Calculated properties

According to DFT (r2SCAN), Ti3VGa2 [P-3m1, No. 164] (remark: metallic, and in good metals electrons carry most of the heat) has a bulk/shear modulus ratio of 1.62, a longitudinal wave speed cL of 6.20 km/s, a S-wave velocity VS of 3.61 km/s, a mean acoustic wave velocity of 4.00 km/s, a Debye temp. of 477 K and a minimum lattice thermal conductivity of 1.2 W/(m·K). According to r2SCAN+rVV10, C12H10Br2N2Zn [P-1, No. 2] has a bulk/shear modulus ratio of 2.92, a longitudinal wave speed cL of 2.98 km/s, a S-wave velocity VS of 1.45 km/s, a mean acoustic wave velocity of 1.63 km/s, a Debye temp. of 213 K and a minimum lattice thermal conductivity of 0.64 W/(m·K). At the DFT (r2SCAN) level, Zr3RhZn2 [P4/mmm, No. 123] (remark: metallic, and in good metals electrons carry most of the heat) shows a bulk/shear modulus ratio of 3.39, a longitudinal wave speed cL of 4.85 km/s, a S-wave velocity VS of 2.23 km/s, a mean acoustic wave velocity of 2.51 km/s, a Debye temp. of 285 K and a minimum lattice thermal conductivity of 0.75 W/(m·K). According to DFT (r2SCAN), Sr3MoO6 [P2_1/c, No. 14] has a bulk/shear modulus ratio of 2.23, a longitudinal wave speed cL of 6.00 km/s, a S-wave velocity VS of 3.18 km/s, a mean acoustic wave velocity of 3.55 km/s, a Debye temp. of 432 K and a minimum lattice thermal conductivity of 1.1 W/(m·K). At the r2SCAN+rVV10 level, BaIrSi [P4/nmm, No. 129] (remark: metallic, and in good metals electrons carry most of the heat) shows a bulk/shear modulus ratio of 1.51, a longitudinal wave speed cL of 3.16 km/s, a S-wave velocity VS of 1.87 km/s, a mean acoustic wave velocity of 2.07 km/s, a Debye temp. of 204 K and a minimum lattice thermal conductivity of 0.42 W/(m·K). According to r2SCAN+rVV10, PdTeSe3 [P-1, No. 2] has a bulk/shear modulus ratio of 1.82, a longitudinal wave speed cL of 2.72 km/s, a S-wave velocity VS of 1.53 km/s, a mean acoustic wave velocity of 1.70 km/s, a Debye temp. of 169 K and a minimum lattice thermal conductivity of 0.36 W/(m·K). At the DFT (r2SCAN) level, SrIrPdAl2 [P4/nmm] (remark: metallic, and in good metals electrons carry most of the heat) shows a bulk/shear modulus ratio of 3.99, a longitudinal wave speed cL of 4.30 km/s, a S-wave velocity VS of 1.86 km/s, a mean acoustic wave velocity of 2.10 km/s, a Debye temp. of 233 K and a minimum lattice thermal conductivity of 0.62 W/(m·K). According to r2SCAN+U, Sr2FeTiO6 [P4/mmm, No. 123] has a bulk/shear modulus ratio of 1.59, a longitudinal wave speed cL of 7.79 km/s, a S-wave velocity VS of 4.55 km/s, a mean acoustic wave velocity of 5.05 km/s, a Debye temp. of 662 K and a minimum lattice thermal conductivity of 1.8 W/(m·K). At the DFT (r2SCAN) level, Sr2Mg3In2 [C2/m, No. 12] (remark: metallic, and in good metals electrons carry most of the heat) shows a bulk/shear modulus ratio of 1.78, a longitudinal wave speed cL of 3.88 km/s, a S-wave velocity VS of 2.20 km/s, a mean acoustic wave velocity of 2.45 km/s, a Debye temp. of 235 K and a minimum lattice thermal conductivity of 0.48 W/(m·K). According to DFT (r2SCAN), ErScS3 [Pnma] has a bulk/shear modulus ratio of 2.08, a longitudinal wave speed cL of 5.25 km/s, a S-wave velocity VS of 2.84 km/s, a mean acoustic wave velocity of 3.17 km/s, a Debye temp. of 342 K and a minimum lattice thermal conductivity of 0.80 W/(m·K). At the r2SCAN+U level, V2(SO4)3 [C2/c, No. 15] shows a bulk/shear modulus ratio of 1.73, a longitudinal wave speed cL of 6.52 km/s, a S-wave velocity VS of 3.72 km/s, a mean acoustic wave velocity of 4.14 km/s, a Debye temp. of 542 K and a minimum lattice thermal conductivity of 1.5 W/(m·K). At the DFT (r2SCAN) level, Y2RhPtGa4 [Amm2, No. 38] (remark: metallic, and in good metals electrons carry most of the heat) shows a bulk/shear modulus ratio of 2.31, a longitudinal wave speed cL of 4.50 km/s, a S-wave velocity VS of 2.36 km/s, a mean acoustic wave velocity of 2.64 km/s, a Debye temp. of 298 K and a minimum lattice thermal conductivity of 0.74 W/(m·K).